Calculations on CeCm5N6 (No. 12) with DFT-r2SCAN yield an electron occupation of the 5d subshell per cerium atom of 1.7, a centroid of the occupied Ce 5d PDOS (EF = 0) of -3.06 eV, an electron occupation of the 4f subshell per cerium atom of 0.9, a centroid of the occupied Ce 4f PDOS (EF = 0) of -1.65 eV, a Cm 6d PDOS per atom integrated over occupied states of 1.5 and a centre of gravity of the filled curium 6d states with respect to the Fermi energy of -2.92 eV.
Calculations on K2TiO2Se (C2/c) with DFT-r2SCAN yield an electron occupation of the 3p subshell per potassium atom of 6.0, a DOS-weighted average of E − E_VBM over occupied K 3p states of -13.15 eV, an electron occupation of the 3d subshell per titanium atom of 2.2, a DOS-weighted average of E − E_VBM over occupied Ti 3d states of -3.27 eV, an electron occupation of the 2p subshell per oxygen atom of 4.9 and a DOS-weighted average of E − E_VBM over occupied O 2p states of -2.99 eV.
Calculations on La3RuAl (No. 2) with DFT-r2SCAN yield an electron occupation of the 3p subshell per aluminum atom of 2.1 and a centroid of the occupied Al 3p PDOS (EF = 0) of -1.56 eV.
Calculations on SbAsP2 (No. 8) with r²SCAN+rVV10 yield an electron occupation of the 4p subshell per arsenic atom of 3.2, a DOS-weighted average of E − E_VBM over occupied As 4p states of -3.86 eV, an electron occupation of the 3p subshell per phosphorus atom of 3.4 and a DOS-weighted average of E − E_VBM over occupied P 3p states of -4.21 eV.
With DFT-r2SCAN, we obtain for ScAgGe2 (No. 123) an electron occupation of the 4p subshell per germanium atom of 2.9 and a centroid of the occupied Ge 4p PDOS (EF = 0) of -3.36 eV.
Calculations on Zn6VO4(PO4)3 (No. 1) with DFT-r2SCAN yield an electron occupation of the 3d subshell per zinc atom of 9.9, a DOS-weighted average of E − E_VBM over occupied Zn 3d states of -4.02 eV, an electron occupation of the 3d subshell per vanadium atom of 2.9, a DOS-weighted average of E − E_VBM over occupied V 3d states of -3.05 eV, an electron occupation of the 3p subshell per phosphorus atom of 1.0 and a DOS-weighted average of E − E_VBM over occupied P 3p states of -5.11 eV.
With r²SCAN+rVV10, we obtain for LaBr2F (R3m) an electron occupation of the 5d subshell per lanthanum atom of 1.2, a DOS-weighted average of E − E_VBM over occupied La 5d states of -2.51 eV, an electron occupation of the 4f subshell per lanthanum atom of 0.2, a DOS-weighted average of E − E_VBM over occupied La 4f states of -1.99 eV, an electron occupation of the 4p subshell per bromine atom of 5.3 and a DOS-weighted average of E − E_VBM over occupied Br 4p states of -1.11 eV.
With DFT-r2SCAN, we obtain for AuAlSn (P4/nmm) an electron occupation of the 5d subshell per gold atom of 9.5, a centroid of the occupied Au 5d PDOS (EF = 0) of -5.94 eV, an electron occupation of the 3p subshell per aluminum atom of 2.2, a centroid of the occupied Al 3p PDOS (EF = 0) of -4.97 eV, an electron occupation of the 5s subshell per tin atom of 1.7 and a centroid of the occupied Sn 5s PDOS (EF = 0) of -6.71 eV.
Calculations on Li6NBr3 (No. 225) with DFT-r2SCAN yield an electron occupation of the 2p subshell per nitrogen atom of 5.1, a DOS-weighted average of E − E_VBM over occupied N 2p states of -0.13 eV, an electron occupation of the 4p subshell per bromine atom of 5.7 and a DOS-weighted average of E − E_VBM over occupied Br 4p states of -3.50 eV.
With r²SCAN+rVV10, we obtain for Tl3BiCl6 (No. 84) an electron occupation of the 3p subshell per chlorine atom of 5.4 and a DOS-weighted average of E − E_VBM over occupied Cl 3p states of -1.90 eV.
With r²SCAN+rVV10, we obtain for C10H16Br3HgN (P-1) an electron occupation of the 2p subshell per nitrogen atom of 2.4, a DOS-weighted average of E − E_VBM over occupied N 2p states of -5.94 eV, an electron occupation of the 1s subshell per hydrogen atom of 0.7, a DOS-weighted average of E − E_VBM over occupied H 1s states of -5.10 eV, an electron occupation of the 5d subshell per mercury atom of 10 and a DOS-weighted average of E − E_VBM over occupied Hg 5d states of -5.38 eV.
Calculations on CsPb2TiCl8 (No. 2) with r²SCAN+U+rVV10 yield an electron occupation of the 3p subshell per chlorine atom of 5.5 and a DOS-weighted average of E − E_VBM over occupied Cl 3p states of -2.97 eV.